Simulation summary

Au$_2$Al$_3$Si$_5$ in P2$_1$/m; DFT-r2SCAN; D$_{calc}$ 5.29 g/cm^3; energy above the convex hull of competing phases 61 meV per atom; atomization energy per atom 4.26 eV/atom; N(E$_F$) 0.28 per eV per atom
Zn$_{0.76}$Mg$_{0.24}$O$_x$ glass; r2SCAN+rVV10 (remark: a learned potential made the glass); material density 4.883 g/cm^3; E 92.514 GPa; average cation coordination number 4.107; average distance between bonded atoms 1.983 Å; energy of formation -1.825 eV/atom